First-principles data

HSE06 gives Pb2(CO3)F2 [Pbcn] a calculated lowest direct bandgap of 4.97 eV, a calculated E_g (with SOC) of 4.52 eV and a calculated direct gap E_g,dir with spin-orbit coupling included of 4.58 eV.